Q: What does r2SCAN+rVV10 give for CaAlC2 [P-31m] (remark: the magnetic order is undecided)?
A: The total spin moment per formula unit is 0.19 μB.

Q: What does r2SCAN meta-GGA give for ZrTaTe6 [P-1]?
A: The magnetic moment is 0.00 μB/formula unit.

Q: What does r2SCAN+rVV10 give for LiVWO6 [Cm]?
A: The magnetic moment is 0.00 μB/formula unit.

Q: What does MS-B86bl give for DyAgSb2 [P4/nmm] (remark: other calculations of this phase find no net moment)?
A: The net moment per formula unit is 4.70 μB.

Q: What does r2SCAN meta-GGA give for antiperovskite La3InO [Pm-3m]?
A: The net magnetic moment is 0.00 μB per formula unit.

Task: estimate the r2SCAN meta-GGA result for Sc3MgCu8 [P3m1].
Answer: net magnetic moment 0.00 μB per formula unit

Q: What does r2SCAN meta-GGA give for rock-salt niobium carbide?
A: The magnetic moment is 0.00 μB/formula unit.

Task: estimate the r2SCAN meta-GGA result for Ba2Be2HfO6 [R-3m].
Answer: magnetic moment 0.00 μB per formula unit